DFT results

Calculations on monoclinic RaGa2Br8 (C2/m, no. 12) with r2SCAN+rVV10 shifted to the HSE06 gap yield a RI (long-wavelength limit) of 1.84, a high-frequency dielectric constant of 3.39, a real refractive index (589 nm) of 1.88, a long-wavelength birefringence of 0.029, a Δn(589 nm) of 0.031 and an Abbe no. of 28.
Calculations on triclinic CoV5O12 (P1, no. 1) with r2SCAN+U yield a ΔHf of -2.3 eV/atom.